Simulation summary

With r²SCAN+rVV10, we obtain for C8H5LiO4 (P21/c, no. 14) an elastic shear modulus of 11.9 GPa, a modulus of elasticity in tension of 30.6 GPa, a Poisson ratio (ν) of 0.28, a theoretical density of 1.72 g/cc, an inverse volume compressibility of 17.3 GPa and a universal anisotropy index (5G_V/GR + KV/KR − 6) of 9.5.
Calculations on Eu3Ga2 (C2/c, no. 15) with r2SCAN meta-GGA yield a bare intraband plasma frequency ħω_p of 1.36 eV, a lowest principal unscreened plasma frequency of 1.07 eV, a lowest plasmon excitation energy of 11.39 eV, a −ε1/ε2 at 633 nm of 0.19, a solar absorptance of an opaque sample of 47 % and a visible transmittance T_vis at a film thickness of 10 nm of 36 %.
Calculations on a film of CsCl-type PrCd (100) on fcc Cu (100), lattice match 2 with r²SCAN+rVV10 yield an ideal work of separation of 2.52 J m⁻², a minimum atom–atom distance between film and substrate of 2.70 Å and a ΔΦ (film relative to the substrate) of -1.58 eV.
With rev-vdW-DF2, we obtain for ordered Cd0.8Zn0.2Se (I-4m2, no. 119) an average volume per atom of 28 Å³/atom.
Calculations on Rb3YCl6 (R-3) (on the lattice of Rb3LaCl6) with HISS yield a lowest optical-branch frequency at the BZ center (negative for an imaginary mode) of 48.52 cm-1.
With HSE06 hybrid DFT, we obtain for ScInO3 (R-3) a BTE-calculated a-axis lattice thermal conductivity κL at T = 300 K at the HSE06 level of 11.08 W m-1 K-1, a κ_lat along the b axis at 300 K from the phonon Boltzmann equation in HSE06 of 11.08 W m-1 K-1, a κL,c (300 K, BTE, HSE06) of 10.74 W m-1 K-1, a HSE06 BTE mean free path Λ50 at 50% thermal conductivity accumulation at 300 K of 91.9 nm, a mean lattice contribution to the thermal conductivity at 300 K with all elements monoisotopic (Boltzmann equation, HSE06) of 10.97 W m-1 K-1 and a τ_4ph⁻¹/τ_tot⁻¹ for heat-carrying phonons at T = 300 K (HSE06, Boltzmann equation) of 3.7 %.
Calculations on Cr2PaSe6Tl3 (C2/m, no. 12) with HSE06 hybrid DFT yield a calculated spin-resolved band gap (one channel) of 1.46 eV.
With r²SCAN+D3(BJ), we obtain for Cl6LiRbSn (P312, no. 149) (at 1 GPa) an ε(0) of 5.
Calculations on an ultrathin sheet of SeSi2 (Cmcm, no. 63) (3 layers) with rVV10 yield a cleavage energy of 0.4 J m⁻².
Calculations on a film of cubic VN (100) on orthorhombic W2C (101) with r²SCAN+rVV10 yield an ideal work of separation of 3.12 J m⁻², a minimum atom–atom distance between film and substrate of 1.96 Å and a ΔΦ (film relative to the substrate) of -0.90 eV.
With r2SCAN meta-GGA, we obtain for RhSbTe (Pca21, no. 29) an electric field gradient Vzz at Rh of -4.66 ×10²¹ V/m², an EFG asymmetry parameter η at the Rh site of 0.11, an electric field gradient Vzz at Sb of 30.0 ×10²¹ V/m², an EFG asymmetry parameter η at the Sb site of 0.02, a Sb NQCC (absolute value) of 394 MHz and a highest Sb NQR frequency of 118 MHz.
With GGA-PBEsol, we obtain for NaO8SbW2 (I-4, no. 82) a lowest optical-branch frequency at the BZ center (negative for an imaginary mode) of -76.87 cm-1, an orientationally averaged electronic relative permittivity εr,∞ of 5.548, a directionally averaged long-wavelength refractive index of 2.356 and a birefringence Δn (ne − no) of -0.122.
Experimentally, Rb3BiBr6 (phase not stated) has a density of 4.19 g/cm³ (single crystal). With r²SCAN+rVV10, we obtain for Rb3BiBr6 (Pnma) a hull distance of 0.0 meV/atom, a cohesive energy (E_coh) of 2.97 eV/atom, a theoretical density of 4.25 g/cc and an E_form (SOC) of -1.535 eV/atom.
With GGA-PBEsol, we obtain for O16SeSr2TeV4 (C2/m, no. 12) (at 3 GPa) an average volume per atom of 14 Å³/atom.
With GGA-PBEsol, we obtain for the (0 0 1) facet of C3Cr2Hf2 (C2/m, no. 12) (4.8 Å film) a D(E) averaged from about 0.2 eV below to about 0.2 eV above EF of 0.749 states/eV per atom, an electron spin polarization in an energy window around EF of -7.35 % and a maximum local spin moment of 0.499 Bohr magnetons.
With HISS, we obtain for GeMo2Nb4Si3 (Imma, no. 74) a calculated Eg of 0.0 eV.